DFT results

Cu2(AsO4)Cl (P2_1/m, no. 11) by r2SCAN+U => abs(CQ) for Cl 14.1 MHz, highest zero-field quadrupole resonance frequency of the Cl nuclei 7.51 MHz